DFT results

MoRe2N2 (space group R-3m) / vdW-DF-cx / computed E_gap 0.00 eV
MnAl2O4 (space group Imma) / r²SCAN+U / dNN(Al–O) 1.78 Å / dNN(Mn–O) 2.10 Å
Zr4AgZn3 (space group P4/mmm) / r2SCAN / Zr 4d PDOS at EF (states/eV/Zr atom) 1.50 / Ag 4d PDOS at EF (states/eV/Ag atom) 0.26 / Zn 3d PDOS at EF (states/eV/Zn atom) 0.013
CoRh3Sb4S4 (space group R3) / PBEsol / E_form -0.60 eV/atom
kyanite (Al2SiO5), interstitial oxygen / r²SCAN with HSE06 band edges / (2+/+) double donor level above the valence band 0.26 eV / (2+/+) double donor level below the conduction band 7.44 eV / (+/0) donor level above the valence band 1.33 eV / (+/0) donor level below the conduction band 6.37 eV / (0/2−) transition level above the valence band 3.90 eV / (0/2−) transition level below the conduction band 3.80 eV
UWC2 (space group Pnma) / r2SCAN / elastic stiffness constant C11 450 GPa / elastic stiffness constant C12 116 GPa / elastic stiffness constant C13 199 GPa / elastic stiffness constant C22 400 GPa / elastic stiffness constant C23 169 GPa / elastic stiffness constant C33 502 GPa
Ca2ScPt7P3 (space group I-4m2), neutral interstitial scandium, 26-atom host supercell / PBEsol / density of states N(E) averaged over approximately EF ± 0.4 eV 0.344 states/eV per atom
Pb3SnS4 (space group Amm2) / LDA / lowest zone-centre optic mode frequency (negative when imaginary) 31.58 cm⁻¹
Ca6GaAl (space group I4/mmm) / r2SCAN / K0 25 GPa
CaIrSn (space group Pnma) / r2SCAN / volume per atom 21.7 Å^3/atom
Sr3(BO3)2 (space group Pnnm) / r2SCAN / K0 85 GPa
In5SnBi3Te (space group P1) / MACE-MPA-0+D3(BJ) (machine-learned potential) / K0 37 GPa
CoMnSe2 (space group P-4m2) / GW (G0W0@HSE06) / computed smallest direct band-gap energy Eg,dir 2.35 eV / computed band gap with SOC 1.45 eV / magnitude of the valence-band-edge exchange splitting 0.89 eV / energy separation between the spin-up and spin-down conduction band minima 0.96 eV / Z_VBM 0.76 / quasiparticle renormalization factor Z at the CBM 0.71
cubic HfP2O7 (space group Pa-3), p-type transport / r²SCAN+SOC (remark: The holes are so heavy that they may hop rather than move in bands, which the calculation assumes) / Seebeck coefficient at 900 K and a carrier concentration of 1e+18 cm⁻³ 864 uV/K / Seebeck coefficient at 900 K and a carrier concentration of 1e+19 cm⁻³ 665 uV/K / Seebeck coefficient at 900 K and a carrier concentration of 1e+20 cm⁻³ 467 uV/K / Seebeck coefficient at 900 K and a carrier concentration of 1e+21 cm⁻³ 270 uV/K
TiVGe4 (space group F222) / PBEsol / volume per atom 14.9 Å^3/atom
SrBiSbO6 (space group P-31c), T/K = 300 / r2SCAN / ω at 50% κph accumulation 57 cm⁻¹ / ω at 90% κph accumulation 127 cm⁻¹
tetragonal Ta5Si3 (101) on a monoclinic Ta2O5 (100) substrate / r²SCAN+rVV10 / shortest nearest-neighbour distance across the interface 2.06 Å / interface dipole (ID) -1.04 eV
CsNi(CN)2Br (space group I4/mmm) / r2SCAN / hydrostatic pressure coefficient of the energy gap -136 meV/GPa / computed band gap volume deformation potential 3.34 eV / computed derivative of the smallest direct gap with respect to ln V 2.53 eV / volume dependence of the magnetic moment, ∂ln m/∂ln V 0.08 / bulk modulus under hydrostatic loading 24.6 GPa
Y5AgSe8 (space group I-4) / LDA / lowest photon energy hν with α ≥ 10 μm⁻¹ 2.052 eV / reflectivity R(λ = 589 nm) 39.04 % / refractive index at a wavelength of 589 nm 4.260 / extinction coefficient k at 589 nm 0.536 / refractive index at a wavelength of 193 nm 1.577 / extinction coefficient k at 193 nm 2.183
Ag8Zn3Al2 (space group C2/m) / r2SCAN / ε″ (interband, 0.5 eV) 108 / ε″ (interband, 0.75 eV) 64 / ε″ (interband, 1 eV) 50 / ε″ (interband, 1.25 eV) 35 / ε″ (interband, 1.5 eV) 25 / ε″ (interband, 2 eV) 15
Mn4In4Se5S5 (space group Cm) / r²SCAN+rVV10 shifted to the HSE06 gap / computed energy difference ΔE (absorption onset minus band gap) 1.08 eV / optical absorption edge at 10 μm⁻¹ (direct transitions only) 2.87 eV / optical absorption coefficient for vertical transitions at a wavelength of 589 nm 0.51 per μm / ideal solar conversion efficiency of a 0.5 micron thick PV cell without phonon-assisted absorption 11.9 %
BaBiTeO6 (space group P312) / r2SCAN / magnetic moment 0.10 μ_B/atom
ferroelectric LiNbO3 (space group R3c), fluorine incorporated on the oxygen sublattice / r²SCAN with HSE06 band edges (remark: further charges may be stable) / ZPL (h⁺ capture at q = 0) 4.29 eV / Franck–Condon shift for hole capture at charge 0 0.79 eV / mean phonon energy of the q → q + 1 hole-capture transition with q = 0 88 meV / Huang–Rhys factor S (lower bound, hole capture, q = 0) 8.9 / crossing-point barrier for nonradiative multiphonon hole capture by the center in charge state 0 3.90 eV / luminescence peak if a centre of charge 0 captures a hole radiatively 3.51 eV
PrCu2Si2 (space group I4/mmm) / r2SCAN / intensity reflection coefficient at 450 nm 48 % / intensity reflection coefficient at 550 nm 48 % / intensity reflection coefficient at 633 nm 53 % / intensity reflection coefficient at 650 nm 54 %